First-principles data

[MACE-MPA-0+D3(BJ) (machine-learned potential)] Rb3BiCl6 in Fm-3m: volume of the unit cell = 1510 Å³, number of atoms in the cell = 40
[r2SCAN meta-GGA] B4AsP3 in Pmn2_1: volume of the unit cell = 194.1 Å³, number of formula units Z = 2
[DFT-LDA] Ga5Al3As8 in P3m1: volume of the unit cell = 355.9 Å³, number of atoms in the cell = 16
[HSE06 hybrid DFT] CN in Pnnm: volume of the unit cell = 48.51 Å³, number of atoms in the cell = 8
[r2SCAN meta-GGA] Zr2MoAl3 in Cmcm: volume of the unit cell = 429.6 Å³, number of formula units Z = 4
[HISS] Ag4SnBi in F-43m: volume of the unit cell (24 atoms) = 513.2 Å³
[r2SCAN meta-GGA] TaTi2Co6 in C222: volume of the unit cell = 226.2 Å³, number of atoms in the cell = 18
[r2SCAN meta-GGA] SrCuGe2 in R-3m: volume of the unit cell (hexagonal axes, 12 atoms) = 253.4 Å³
[r2SCAN meta-GGA] Y4AlSe2 in R-3m: volume of the unit cell (hexagonal axes, 21 atoms) = 557.1 Å³
[MACE-MPA-0 (machine-learned potential)] W3Si in P4_2/nbc: volume of the unit cell = 478.4 Å³, number of formula units Z = 8
[r2SCAN meta-GGA] Sc2MgCo2 in P4/m: volume of the unit cell = 173.7 Å³, number of formula units Z = 2, volume per atom = 17.37 Å³
[MACE-MPA-0 (machine-learned potential)] BaCuRuAs2 in I-4m2: volume of the unit cell = 215.1 Å³, number of atoms in the cell = 10
[r2SCAN meta-GGA] GdTe2 in Cmcm: volume of the unit cell = 379.8 Å³, number of formula units Z = 4, volume per atom = 31.65 Å³
[PET-MAD-S 1.6 (machine-learned potential)] Sc2GaN3 in P3m1: volume of the unit cell = 160.0 Å³, number of atoms in the cell = 12
[vdW-DF-cx] BaAu2Ga2 in I4/mmm: volume of the unit cell = 228.8 Å³, number of formula units Z = 2
[PET-OMat-S (machine-learned potential)] LaCe2In2 in Imm2: volume of the unit cell (10 atoms) = 304.5 Å³
[PET-OMat-S (machine-learned potential)] CdHgAsCl in P3m1: volume of the unit cell = 126.4 Å³, number of formula units Z = 1
[PBE+U] Gd3BWO9 in P6_3: volume of the unit cell = 359.5 Å³, number of formula units Z = 2
[HSEsol] Li3AuO3 in P4_2/mnm: volume of the unit cell = 288.1 Å³, number of atoms in the cell = 28, volume per atom = 10.29 Å³
[SevenNet-0 (machine-learned potential)] NbSTe in F-43m: volume of the unit cell (48 atoms) = 1193 Å³
[r2SCAN+U] MnCr2Ti3(PO4)6 in P1: volume of the unit cell = 446.8 Å³, number of formula units Z = 1
[MACE-MPA-0 (machine-learned potential)] WMo2Cr in Imm2: volume of the unit cell (Z = 2) = 118.5 Å³
[GGA-PBE] cobalt distannide in I4/mcm: volume of the unit cell (12 atoms) = 223.1 Å³
[DFT-LDA] TlAgMnSnI6 in R3: volume of the unit cell (hexagonal axes, Z = 3) = 991.4 Å³, volume per atom = 33.05 Å³